crystal & space group & theory & result \\
\hline
Cr4GeSiC2 & P-6m2 & DFT (r2SCAN) & unit cell volume (8 atoms) 90.48 Å³ \\
RuSi3 & Cmce & DFT (r2SCAN) & unit cell volume (32 atoms) 482.9 Å³; volume per atom 15.09 Å³ \\
Cu₄S₃O & I4̄2m, #121 & hybrid DFT (HSE06) & unit cell volume (Z = 2) 256.4 Å³; volume per atom 16.03 Å³ \\
Rh₂Ni₂TiHf₂As₄ & Pm, #6 & DFT (r2SCAN) & unit cell volume 176.8 Å³; number of atoms in the cell 11; volume per atom 16.07 Å³ \\
PbAgSeI & R3m, #160 & DFT (PBEsol) & unit cell volume (hexagonal axes, 12 atoms) 333.7 Å³; volume per atom 27.81 Å³ \\
InScY₂N₄ & C2/m, #12 & DFT (PBE) & unit cell volume 216.1 Å³; number of atoms in the cell 16 \\
Al₃InAsSb₃ & Pmm2, #25 & MACE-MPA-0 (machine-learned potential) & unit cell volume (8 atoms) 235.5 Å³; volume per atom 29.44 Å³ \\
Li5ScS4 & Pmmn & DFT (r2SCAN) & unit cell volume 383.6 Å³; number of atoms in the cell 20 \\